{"compound": "BiMn2O5", "space_group": "Pbam", "method": "r2SCAN+U", "splitting between the top valence band and the next same-spin band [eV]": 0.09}
{"compound": "K2ZnSnSe4", "space_group": "I-42m", "method": "r2SCAN+rVV10", "effective mass of electrons [mₑ]": 0.59}
{"compound": "monolayer PtSe2 on NiSi2(110)", "method": "r2SCAN+rVV10", "work of adhesion W_adh for rigid separation [J/m2]": 0.507, "interlayer distance [angstrom]": 2.867, "contact work function [eV]": 4.796, "vacuum-level shift ΔE_vac upon sheet adsorption [eV]": 0.090}
{"compound": "calcium selenogallate", "space_group": "Fddd", "system": "N replacing Se, Wyckoff position 32h (0.0, 0.09, 0.25)", "method": "r2SCAN with HSE06 band edges", "remark": "further charges may be stable", "(0/-) level relative to the valence band maximum [eV]": 0.72, "(0/-) level's depth below the conduction band minimum [eV]": 2.31}
{"compound": "ScCoP", "space_group": "Pnma", "system": "(101) surface, top layer ScP, then Sc", "method": "r²SCAN", "surface energy γ [J/m2]": 1.6}
{"compound": "CaFeSnF6", "space_group": "P4_2nm", "method": "r2SCAN+U", "remark": "has imaginary modes; without LO-TO splitting", "highest phonon wavenumber at q = 0 (without LO–TO splitting) [cm⁻¹]": 467}
{"compound": "C15H15N3O5S", "space_group": "P-1", "method": "r2SCAN+rVV10", "n(N 2p) per atom summed over filled states": 3.7, "VBM-referenced center of mass of the occupied N 2p partial DOS [eV]": -6.45, "n(S 3p) per atom summed over filled states": 1.5, "VBM-referenced center of mass of the occupied S 3p partial DOS [eV]": -6.72}
{"compound": "TaRuCu2", "space_group": "I4/mmm", "system": "(100) surface, 7.3-Å-thick slab", "method": "HSE06", "remark": "doubtful: it includes the strain energy of another functional's geometry", "surface energy γ [J/m2]": 2.4}
{"compound": "thortveitite-type Sc2Ge2O7", "space_group": "C2/m", "method": "PBEsol", "volume per atom [Å³/atom]": 12}
{"compound": "RbPd2Se3", "space_group": "R-3m", "method": "r2SCAN+rVV10", "dNN(Pd–Se) [angstrom]": 2.45, "dNN(Rb–Pd) [angstrom]": 3.42}
{"compound": "tetrataenite (NiFe)", "method": "PBEsol", "length of lattice vector a [angstrom]": 2.467, "unit-cell parameter c [angstrom]": 3.534, "D_calc [g/cc]": 8.842, "average nearest-neighbour interatomic distance [angstrom]": 2.467, "shortest bond length from Ni to its first coordination sphere [angstrom]": 2.467, "d_max from Ni to its first coordination shell [angstrom]": 2.483, "measured": "a = 2.533, c = 3.582 Å (tetrataenite, tetraauricupride type, primitive tetragonal cell, Z=1); NiFe (tetrataenite, P4/mmm): density = 8.275 g/cm³ (calculated from cell)"}
{"compound": "SrLaAu3", "space_group": "Cmcm", "method": "PBEsol", "calculated electronic band gap [eV]": 0.0}